HSE06+BSE run on Mg2C3 [C2/m] finished: median energy of optical transitions = 5.103 eV